formula	symmetry	functional	calculated direct gap E_g^dir [eV]	calculated band gap with SOC [eV]	calculated SOC-corrected minimum direct gap [eV]
PbYIO6	P-31c, trigonal	HSE06	3.30	3.19	3.19